Computed values

Q: What does DFT (r2SCAN) give for Rb2K2Au2O [Immm]?
A: The NN K–O separation is 2.54 Å, the NN Rb–O separation is 2.80 Å and the NN K–Au separation is 3.28 Å.

Q: What does r2SCAN+U+rVV10 give for RbPbCo2Cl8 [R-3, #148]?
A: The NN Co–Cl separation is 2.20 Å, the NN Pb–Cl separation is 2.79 Å and the NN Rb–Cl separation is 3.54 Å.

Q: What does DFT (r2SCAN) give for Zn2Ta2O7 [C2/m]?
A: The NN Ta–O separation is 1.83 Å and the NN Zn–O separation is 1.94 Å.

Q: What does DFT (r2SCAN) give for Mo4MnSi3 [I4/mcm, #140]?
A: The shortest Mn–Mn distance is 2.41 Å, the shortest Si–Si distance is 2.41 Å, the NN Mn–Si separation is 2.47 Å and the NN Mo–Si separation is 2.54 Å.

Task: estimate the DFT (r2SCAN) result for BiCdS2Br [C2/m, #12].
Answer: NN Bi–S separation 2.60 Å, NN Cd–S separation 2.61 Å and NN Cd–Br separation 2.80 Å

Task: estimate the DFT (r2SCAN) result for Nb2Au [Fmmm, #69].
Answer: shortest Au–Au distance 2.80 Å and shortest Nb–Nb distance 2.80 Å

Q: What does r2SCAN+rVV10 give for Sr8Sb5Br [I-4, #82]?
A: The NN Sr–Sb separation is 3.26 Å and the NN Sr–Br separation is 3.36 Å.

Q: What does DFT (r2SCAN) give for Zr18Co5Sn4 [Pm]?
A: The NN Zr–Co separation is 2.54 Å and the NN Zr–Sn separation is 2.98 Å.